{"compound": "double perovskite Ca2FeO6Os", "method": "r²SCAN", "cell volume V (Z = 2) [Å³]": 226.8}
{"compound": "TaMoN2", "space_group": "P-6m2", "method": "LDA", "unit cell volume [Å³]": 40.40, "number of formula units Z": 1}
{"compound": "PaRb2Se6U", "space_group": "Fm-3m, no. 225", "method": "r²SCAN+rVV10", "unit cell volume (40 atoms) [Å³]": 1294}
{"compound": "Fe2LiSi", "space_group": "Fm-3m, no. 225", "method": "MACE-MPA-0 (machine-learned potential)", "volume of the unit cell [Å³]": 173.2, "number of formula units Z": 4}
{"compound": "Ba6NiZn3", "space_group": "C2/m", "method": "r²SCAN", "volume of the unit cell (Z = 4) [Å³]": 1640, "volume per atom [Å³]": 41.00}
{"compound": "Ga3GeSc4", "space_group": "Pmm2, no. 25", "method": "GGA-PBEsol", "unit cell volume (Z = 1) [Å³]": 154.3, "volume per atom [Å³]": 19.28}
{"compound": "C5Si3Ti2", "space_group": "R3m, no. 160", "method": "GGA-PBE", "unit-cell volume (hexagonal axes) [Å³]": 346.2, "number of atoms in the cell": 30, "volume per atom [Å³]": 11.54}
{"compound": "B2 LaMg", "space_group": "Pm-3m", "method": "vdW-DF3-opt2", "unit cell volume (Z = 1) [Å³]": 60.62, "volume per atom [Å³]": 30.31}
{"compound": "zinc-blende AsGa", "space_group": "F-43m, no. 216", "method": "Tersoff (force field)", "unit cell volume (8 atoms) [Å³]": 180.6}
{"compound": "AgC6", "space_group": "P6/mmm", "method": "GGA-PBEsol", "unit cell volume (Z = 1) [Å³]": 94.35}
{"compound": "Si3Sn", "space_group": "Cm, no. 8", "method": "r²SCAN", "cell volume V (160 atoms) [Å³]": 3558}
{"compound": "CdF2", "space_group": "P-3m1", "method": "r²SCAN+rVV10", "conventional cell volume [Å³]": 41.67, "number of formula units Z": 1}
{"compound": "B6Bi3Hf12HgPb4Tl2", "space_group": "Pmm2, no. 25", "method": "r²SCAN+rVV10", "unit cell volume (56 atoms) [Å³]": 1151}
{"compound": "Br6In2Ra", "space_group": "R3, no. 146", "method": "rev-vdW-DF2", "unit cell volume (hexagonal axes, 27 atoms) [Å³]": 1060}
{"compound": "Mo2Ru3Co3", "space_group": "Amm2", "method": "GGA-PBEsol", "unit-cell volume (16 atoms) [Å³]": 200.8}
{"compound": "Pt3W2", "space_group": "I4/mmm, no. 139", "method": "r²SCAN", "volume of the unit cell [Å³]": 153.6, "number of formula units Z": 2}
{"compound": "Co3FeNi3", "space_group": "R3m, no. 160", "method": "MEAM (force field)", "conventional cell volume (hexagonal axes) [Å³]": 233.6, "number of formula units Z": 3, "volume per atom [Å³]": 11.13}
{"compound": "F6Rb3Tb", "space_group": "P21/c, no. 14", "method": "r²SCAN", "cell volume V [Å³]": 418.8, "number of atoms in the cell": 20}
{"compound": "KS3Tl", "space_group": "Cmc21, no. 36", "method": "r²SCAN", "conventional cell volume [Å³]": 540.5, "number of formula units Z": 4}
{"compound": "TlCuMg17Cd5S24", "space_group": "P1", "method": "r²SCANh", "volume of the unit cell [Å³]": 1109, "number of formula units Z": 1, "volume per atom [Å³]": 23.10}
{"compound": "Pb3Zn3V2TeO14", "space_group": "P321", "method": "r²SCAN+rVV10", "unit cell volume (Z = 1) [Å³]": 328.7}
{"compound": "MgNb2O4", "space_group": "Pnnm, no. 58", "method": "r²SCAN+U", "cell volume (Z = 2) [Å³]": 156.1}
{"compound": "Bi2CuPd8", "space_group": "C2/m, no. 12", "method": "r²SCAN", "cell volume (Z = 2) [Å³]": 359.3}
{"compound": "NaS4SrV", "space_group": "P21/m, no. 11", "method": "r²SCAN", "volume of the conventional unit cell [Å³]": 337.0, "number of formula units Z": 2}
{"compound": "B2FeNi", "space_group": "Cm, no. 8", "method": "GGA-PBEsol", "cell volume [Å³]": 246.3, "number of atoms in the cell": 32}
{"compound": "CaMoO7W", "space_group": "P1, no. 1", "method": "r²SCAN", "unit cell volume (20 atoms) [Å³]": 322.6}
{"compound": "Pd2Cd", "space_group": "Pnma", "method": "r²SCAN", "unit-cell volume [Å³]": 195.0, "number of atoms in the cell": 12}
{"compound": "C4H9PO4Te", "space_group": "Pc, no. 7", "method": "r²SCAN+rVV10", "conventional cell volume [Å³]": 443.6, "number of atoms in the cell": 38}
{"compound": "Ag3Li3Sn2", "space_group": "Pmm2, no. 25", "method": "GGA-PBE", "volume of the unit cell (8 atoms) [Å³]": 146.9}
{"compound": "Os", "space_group": "P63/mmc, no. 194", "method": "r²SCAN", "volume of the conventional unit cell (2 atoms) [Å³]": 28.09}
{"compound": "SnNb3O6", "space_group": "P63/mcm", "method": "r²SCAN", "cell volume V (Z = 2) [Å³]": 282.8}
{"compound": "Te", "space_group": "C2/m, no. 12", "method": "GGA-PBEsol", "conventional cell volume (6 atoms) [Å³]": 187.4, "volume per atom [Å³]": 31.23}